First-principles data

Calculations on AgCs3H4 (No. 44) with HSE06 yield a unit cell volume of 416.6 Å³ and a number of atoms in the cell of 16. With r2SCAN, we obtain for Nb3CaC4 (No. 166) a cell volume (hexagonal axes, Z = 3) of 293.8 Å³. Calculations on Mg2SrAs2 (No. 164) with LDA yield a unit cell volume (5 atoms) of 119.3 Å³. With r2SCAN, we obtain for ScAlB2O6 (No. 149) a unit cell volume (10 atoms) of 90.80 Å³. Calculations on ordered Mg0.5Hg0.5Te (No. 31) with PET-MAD-S 1.6 (machine-learned potential) yield a cell volume of 276.8 Å³ and a number of atoms in the cell of 8. With PBEsol, we obtain for Al3Ga3As2Sb4 (No. 156) a volume of the conventional unit cell of 324.2 Å³ and a number of formula units Z of 1. Calculations on Ba3GeO5 (No. 215) with r2SCAN yield a unit-cell volume of 172.8 Å³, a number of atoms in the cell of 9 and a volume per atom of 19.20 Å³. With r2SCAN, we obtain for Be2SiS4 (No. 121) a unit-cell volume (Z = 2) of 239.3 Å³.